{"compound": "SnMoHf2Te6S2", "space_group": "P2/m, no. 10", "method": "r2SCAN+rVV10", "unit-cell volume [Å³]": 348.3, "number of formula units Z": 1}
{"compound": "In2BAlSb4", "space_group": "Pm, no. 6", "method": "DFT-LDA", "conventional cell volume (8 atoms) [Å³]": 224.0}
{"compound": "GaMg3N", "space_group": "Pm-3m, no. 221", "method": "r²SCAN", "volume of the unit cell [Å³]": 77.25, "number of atoms in the cell": 5}
{"compound": "SnPu2Tl3Te6", "space_group": "C2/m, no. 12", "method": "r2SCAN+rVV10", "cell volume (Z = 2) [Å³]": 836.6, "volume per atom [Å³]": 34.86}
{"compound": "hcp Ag", "space_group": "P63/mmc", "method": "r²SCAN", "cell volume V [Å³]": 34.68, "number of atoms in the cell": 2, "volume per atom [Å³]": 17.34}
{"compound": "GaZnMg6", "space_group": "Pm-3, no. 200", "method": "MS-PBEl", "unit cell volume (8 atoms) [Å³]": 166.6}
{"compound": "Cs2Mg2SbBi", "space_group": "P4mm, no. 99", "method": "GGA-PBE", "unit cell volume [Å³]": 232.2, "number of atoms in the cell": 6, "volume per atom [Å³]": 38.70}
{"compound": "C10H6Br4Cl2CuN2", "space_group": "C2/c", "method": "r2SCAN+rVV10", "volume of the unit cell [Å³]": 1498, "number of atoms in the cell": 100}
{"compound": "SnGe5N8", "space_group": "F-43m", "method": "GGA-PBEsol", "conventional cell volume [Å³]": 589.2, "number of formula units Z": 4}
{"compound": "Cu2ScLaO4", "space_group": "P-3m1, no. 164", "method": "GGA-PBEsol", "unit cell volume (Z = 1) [Å³]": 122.2}
{"compound": "CdPtLa2Ge2", "space_group": "P-6m2, no. 187", "method": "PET-OMAD-S (machine-learned potential)", "unit cell volume [Å³]": 140.9, "number of formula units Z": 1, "volume per atom [Å³]": 23.49}
{"compound": "La2MgO4", "space_group": "I4/mmm", "method": "HSE", "unit cell volume [Å³]": 203.8, "number of atoms in the cell": 14}